r²SCAN predicts that intermetallic TaCu$_{3}$Al in Cmcm has a cell volume V (20 atoms) of 267.0 Å³ and a volume per atom of 13.35 Å³.
HSE06 gives silver cadmium aluminum selenide (AgCd$_{2}$AlSe$_{4}$) in Pmn2$_{1}$ a cell volume V of 430.7 Å³ and a number of atoms in the cell of 16.
r2SCAN+D3(BJ) predicts that carbon ditelluride in P4$_{2}$/mnm has a cell volume V (6 atoms) of 218.3 Å³.
MACE-MPA-0 (machine-learned potential) predicts that intermetallic CrNi$_{2}$Ag in P4/mmm has a cell volume V of 51.92 Å³ and a number of atoms in the cell of 4.
r2SCAN+rVV10 predicts that lanthanum lead germanide (La$_{2}$PbGe$_{2}$) in Cmmm has a cell volume V (Z = 2) of 269.5 Å³.
rVV10 gives calcium iron cobalt silicide (Ca$_{2}$Fe$_{3}$CoSi$_{4}$) in C222 a cell volume V (20 atoms) of 308.4 Å³ and a volume per atom of 15.42 Å³.
SevenNet-0+D3(BJ) (machine-learned potential) predicts that yttrium aluminum nitride (YAl$_{3}$N$_{4}$) in Pm$\bar{3}$m has a cell volume V of 84.82 Å³ and a number of atoms in the cell of 8.
rev-vdW-DF2 gives ordered Hf$_{0.5}$Ti$_{0.5}$Ge$_{0.5}$Si$_{1.5}$ in C2 a cell volume V (12 atoms) of 190.1 Å³ and a volume per atom of 15.84 Å³.
PBEsol+U gives barium titanium tin oxide (Ba$_{2}$TiSnO$_{6}$) in P4/mmm a cell volume V (Z = 1) of 135.6 Å³.
MACE-MPA-0 (machine-learned potential) gives lead strontium iridium oxide (Pb$_{2}$SrIrO$_{6}$) in Fm$\bar{3}$m a cell volume V of 633.1 Å³ and a number of atoms in the cell of 40.
PBEsol predicts that CsCl-type zinc monoxide has a cell volume V (2 atoms) of 18.50 Å³.
r²SCAN gives Tb2Ru3Si5 in Ibam a cell volume V (40 atoms) of 649.6 Å³ and a volume per atom of 16.24 Å³.
r2SCAN+SOC predicts that intermetallic Y$_{3}$Pd$_{2}$Cu in P4/mmm has a cell volume V (Z = 1) of 127.2 Å³.
r²SCAN gives intermetallic Ta$_{2}$WNb$_{2}$ in I4mm a cell volume V (10 atoms) of 175.3 Å³.
PBE predicts that ordered In$_{0.5}$Ga$_{0.5}$N in Pmn2$_{1}$ has a cell volume V of 110.3 Å³ and a number of atoms in the cell of 8.
r²SCAN predicts that intermetallic Sr$_{3}$Pd$_{8}$Cu in R3m has a cell volume V (hexagonal axes, 36 atoms) of 695.2 Å³.
PET-OMat-S (machine-learned potential) predicts that wurtzite gallium monophosphide in P6$_{3}$mc has a cell volume V of 83.62 Å³ and a number of formula units Z of 2.
LDA gives potassium lithium selenide (KLiSe) in P4/nmm a cell volume V of 134.7 Å³, a number of atoms in the cell of 6 and a volume per atom of 22.45 Å³.
r2SCAN+rVV10 gives MgHgAuAlO$_{4}$ in P2/m a cell volume V of 94.40 Å³ and a number of atoms in the cell of 8.
LDA predicts that Ga$_{4}$P$_{3}$As in Amm2 has a cell volume V of 322.8 Å³, a number of formula units Z of 2 and a volume per atom of 20.17 Å³.
optB86b-vdW gives Rb2TeO3 in P321 a cell volume V of 271.7 Å³ and a number of formula units Z of 2.
HSE06 gives K2PdF3Cl in Amm2 a cell volume V of 290.4 Å³ and a number of atoms in the cell of 14.
HISS gives intermetallic MnGa in Cmcm a cell volume V (8 atoms) of 134.6 Å³.
r2SCAN0 predicts that Ga$_{4}$N$_{3}$P in Pm has a cell volume V (8 atoms) of 104.8 Å³.
r2SCAN+rVV10 gives MgIrAs$_{2}$Se$_{6}$ in Pca2$_{1}$ a cell volume V (Z = 8) of 1706 Å³.
r2SCAN+U gives La2ZnNiO5 in Ima2 a cell volume V (Z = 4) of 486.4 Å³ and a volume per atom of 13.51 Å³.
r2SCAN+rVV10 gives RbTaOCl4 in Pmn21 a cell volume V (14 atoms) of 340.2 Å³.
r2SCAN+rVV10 predicts that indium gallium arsenide (InGaAs$_{2}$) in I$\bar{4}$2d has a cell volume V of 402.2 Å³, a number of formula units Z of 4 and a volume per atom of 25.14 Å³.
PBEsol gives ordered Hf$_{0.5}$Ti$_{0.5}$Si in P2$_{1}$/m a cell volume V (8 atoms) of 125.3 Å³.
HISS gives hafnium zirconium tantalum nitride (Hf$_{3}$Zr$_{2}$TaN$_{6}$) in P3m1 a cell volume V (12 atoms) of 136.7 Å³ and a volume per atom of 11.39 Å³.
SCAN gives rubidium lithium selenide (RbLiSe) in P4/nmm a cell volume V of 158.4 Å³ and a number of atoms in the cell of 6.
PBEsol gives nickel(II) stannate in R$\bar{3}$ a cell volume V (hexagonal axes, 30 atoms) of 330.2 Å³ and a volume per atom of 11.01 Å³.